{"formula": "AgICl5", "sg": "P-1", "xc": "r2SCAN+rVV10", "net magnetization [μ_B/atom]": 0.00}
{"formula": "tellurium disulfide (TeS2)", "sg": "Pbca", "xc": "rev-vdW-DF2", "net magnetization [μ_B/atom]": 0.00}
{"formula": "NdTeSe2O", "sg": "P4/nmm", "xc": "PBEsol", "net magnetization [μ_B/atom]": 0.58}
{"formula": "Fe6Co", "sg": "R-3", "xc": "r2SCAN", "net magnetization [μ_B/atom]": 2.52}
{"formula": "Ba5Cd2Sb4O2", "sg": "C2/m", "xc": "r2SCAN+rVV10", "net magnetization [μ_B/atom]": 0.00}
{"formula": "CuNi5Br12", "sg": "C2/m", "xc": "r2SCAN+U+rVV10", "net magnetization [μ_B/atom]": 0.06}
{"formula": "Fe3Co2Rh2", "sg": "R-3m", "xc": "r2SCAN", "net magnetization [μ_B/atom]": 2.17}
{"formula": "CsZr4O4(AsO4)3", "sg": "P-42m", "xc": "r2SCAN", "net magnetization [μ_B/atom]": 0.00}
{"formula": "YScTe3", "sg": "Pnma", "xc": "r2SCAN+rVV10", "net magnetization [μ_B/atom]": 0.00}
{"formula": "Ag3RuF6", "sg": "P21/c", "xc": "r2SCAN", "net magnetization [μ_B/atom]": 0.10}
{"formula": "Mg2TlSn2As5", "sg": "C2", "xc": "r2SCAN", "net magnetization [μ_B/atom]": 0.00}
{"formula": "Ac2PuN4", "sg": "I4/mmm", "xc": "r2SCAN", "net magnetization [μ_B/atom]": 0.29}